DFT results

Calculations on Ba2MnO3 (Immm) with GGA-PBEsol yield a lowest optical phonon at the zone centre (negative if imaginary) of 93.56 cm⁻¹.
With HSE, we obtain for Cr incorporated on the Cu sublattice in ordered CuAlTe1.5Se0.5 (C2) a transition level above valence band (+1/0) of 0.37 eV and a transition level below conduction band (+1/0) of 1.68 eV.
Calculations on Pt2BaS3 (P4_12_12) with r²SCAN yield a volume of 22.7 Å³ per atom.
Calculations on CoCuNb (P6_3/mmc) with GGA-PBEsol (remark: doubtful: the cell is unstable against strain in DFT) yield an elastic constant C11 of 219.7 GPa, an elastic constant C12 of 263.2 GPa, an elastic constant C13 of 153.3 GPa, an elastic constant C33 of 322.8 GPa and an elastic constant C44 of 40.96 GPa.
With r²SCAN, we obtain for PaNiPb2S5 (Cmc2_1) a volume of 23.7 Å³ per atom.
With rev-vdW-DF2, we obtain for SnSiO3 (Cmcm) (remark: doubtful: the gap is so narrow that the bands may be inverted) a hole mass (harmonic mean over directions) of 0.159 m_e.
With r²SCAN, we obtain for SnY6P2Se3 (C2/m) an elastic constant (C46) of -9.1 GPa.
Calculations on Ag2Mn3O8 (C2/m) with r2SCAN+U yield a magnetisation of 0.56 T and a spin polarisation at Fermi level of 100 %.
With GGA-PBEsol, we obtain for Cr4AgCdSe8 (F-43m) a bulk modulus of 77 GPa.
With r2SCAN+rVV10 with HSE06 band edges, we obtain for P on In's site in In7AlP8 (F-43m) (site 4a at 0 0 0) (remark: further charges may be stable) a unpaired electrons (charge +2) of 0.00, a unpaired electrons (charge +1) of 1 and a unpaired electrons (charge 0) of 0.00.
With r2SCAN with HSE06's shift, we obtain for glassy SiC0.156N0.406 (2.445 g/cc) (remark: a learned potential made the glass; this method failed a lab check: refractive index) a refractive index at 633 nm of 3.272.
With HSE, we obtain for TlScLi2S2Se2 (P1) a lattice constant a of 5.878 Å, a lattice constant b of 5.882 Å, a lattice constant c of 7.119 Å, a density of 4.029 g/cm³, a mean distance to the nearest neighbour of 2.491 Å and a shortest distance from Tl to its first shell of neighbours of 2.553 Å.
With r²SCAN, we obtain for Ba3ZnO4 (Cmmm) an electron effective mass of 0.38 electron masses.
With r2SCAN with HSE06 band edges, we obtain for interstitial Te in Bi2Te2O5(TeO3)2 (P21/c) a zero phonon line (electron capture at charge +1) of 2.34 eV, a relaxation energy (electron capture at charge +1) of 1.17 eV, a mean phonon energy (electron capture at charge +1) of 34 meV, a classical barrier to nonradiative capture (electron capture at charge +1) of 0.30 eV, an emission peak if radiative (electron capture at charge +1) of 1.18 eV and an emission width at 300 K (electron capture at charge +1) of 0.62 eV.
With r²SCAN, we obtain for Hf6C5O (C2/m) an elastic constant (C46) of 9.8 GPa.
With r²SCAN, we obtain for Cs4NaPu3O12 (Im-3m) a nearest neighbours (Pu–O) of 1.84 Å, a nearest neighbours (Na–O) of 2.57 Å and a nearest neighbours (Cs–O) of 3.12 Å.